{"compound": "RbScTe2", "space_group": "R-3m", "method": "PET-OMat-S (machine-learned potential)", "wavenumber of the lowest-lying optical phonon at the Brillouin zone centre (negative if imaginary) [cm^-1]": 62.24}
{"compound": "SSn3Te2", "space_group": "Immm", "method": "r²SCAN+rVV10", "real part ε_1 of the complex permittivity for 633 nm light": -1.1, "ε″(633 nm)": 51}
{"compound": "P63mc InN(11-20) on Pm-3m BaZrO3(100)", "method": "r²SCAN+rVV10 with HSE06 band edges", "valence band offset of InN with respect to BaZrO3 [eV]": 1.49, "conduction band offset of InN with respect to BaZrO3 [eV]": -2.50}
{"compound": "NH4NiMoSe4", "space_group": "P1", "method": "r²SCAN+rVV10", "MFA critical temperature T_c [K]": 73, "Weiss constant θ [K]": -31, "magnon band width [meV]": 48, "max. magnon speed [km s⁻¹]": 26}